Calculated properties

In the lab, BeCO3 (phase not stated) shows a formation enthalpy of -1024 kJ/mol. BeCO₃ in C222₁, no. 20 was studied in r2SCAN0, where its enthalpy of formation equals -1.99 eV per atom.
BiAuBr₆ in P4₂/m, no. 84 was studied in r2SCAN+rVV10, where its enthalpy of formation equals -0.44 eV per atom.
MgNiO₂ in R3̄m, no. 166 was studied in DFT-PBEsol, where its enthalpy of formation equals -1.72 eV per atom.
Ag4CuI4Br in P21 was studied in r2SCAN+rVV10, where its enthalpy of formation equals -0.25 eV per atom.
Na₃TiCl₆ in P2₁/c, no. 14 was studied in r2SCAN+U+rVV10, where its enthalpy of formation equals -2.01 eV per atom.
Within DFT-r2SCAN, Ga3Ge4P3 in Imm2 is found to have an enthalpy of formation of -0.28 eV per atom.
RbBiF₄ in P4/mmm, no. 123 was studied in DFT-r2SCAN, where its enthalpy of formation equals -2.74 eV per atom.
Within DFT-r2SCAN, Rh₂GaSn₂ in P3̄m1, no. 164 is found to have an enthalpy of formation of -0.49 eV per atom.